DFT results

Within r²SCAN, AgGaAl2 [No. 15] is found to have an aluminum 3p occupation number per atom of 2.1 and an occupied Al 3p band center relative to the Fermi level of -4.50 eV.
Ni5As4 [No. 31] was studied in r2SCAN+rVV10, where its net magnetic moment μ equals 0.00 μB/atom.
Na3Cr2NpSe6 [C2/m] was studied in r²SCAN, where its Cr atomic magnetic moment μ(Cr) equals 3.10 μB and its Np atomic magnetic moment μ(Np) equals 3.59 μB.
Within HSE, Se vacancy in Zn3In2Se6 [R3] (site 3a at 0 0 0.3) (remark: further charges may be stable) is found to have an ε(0/+2) − E_v of 1.19 eV and an E_c − ε(0/+2) of 0.70 eV.
Within r2SCAN+rVV10, Ba2SrPd [No. 71] is found to have a colour parameter L* of 77, a CIE a* of 0.00, a CIELAB b* (+ yellow, − blue) of 5 and a CIELAB chroma of 5.
Within r²SCAN, MnAu3Zn4 [No. 12] is found to have a ⟨q_Bader⟩(Mn) of 0.64 e, a ⟨q_Bader⟩(Au) of -0.58 e and a ⟨q_Bader⟩(Zn) of 0.27 e.
Within r²SCAN, LaPt4Sn2 [No. 140] is found to have a σ_abs/V for a small spherical nanoparticle in water at λ = 400–700 nm of 13 μm²/μm³ and a σ_abs/V for a small spherical nanoparticle in water at λ = 700–1350 nm of 6.1 μm²/μm³.
the IrO2/CdS(0001) interface was studied in r²SCAN, where its energy per unit interface area equals 0.20 J/m2.
AlTi5 [P-6m2] (at 10 GPa) was studied in EAM (force field), where its lowest optical phonon frequency at Γ (imaginary shown as negative) equals 63.90 cm⁻¹.
Within r²SCAN, Ca2Ir3ZnGe4 [No. 115] is found to have a σ_abs/V for a small spherical nanoparticle in water at λ = 400–700 nm of 26 μm²/μm³ and a σ_abs/V for a small spherical nanoparticle in water at λ = 700–1350 nm of 4.3 μm²/μm³.
ZnGaAlTe4 [No. 82] (at T = 600 K) was studied in r2SCAN+rVV10, where its frequency at 50% cumulative lattice thermal conductivity equals 34 cm⁻¹ and its frequency at 90% cumulative lattice thermal conductivity equals 72 cm⁻¹.
VNiIrGa [No. 119] was studied in r²SCAN, where its net magnetic moment μ equals 0.25 μB/atom.
Within GGA-PBEsol, copper replacing platinum (CuPt) in NbRuPt2 [No. 123] (with 12.5% copper) is found to have a density of states within about 0.4 eV of the Fermi energy of 0.519 states/eV per atom.
BaNiPuO6 [P21/c] was studied in r2SCAN+U, where its 300 K effective density of valence-band states N_V equals 5.4e+20 per cm³, its separation of the two highest valence bands in the VBM spin channel equals 0.00 eV and its E_VBM − E_VBM(opposite spin) equals 0.17 eV.
Within GGA-PBEsol, InAlBP3 [No. 8] (uniaxial strain ε = +2.4% along [010]) is found to have an atomic volume of 18.7 Å3/atom.
Zr2AuAl2 [No. 127] was studied in r²SCAN, where its atomic volume equals 18.8 Å3/atom.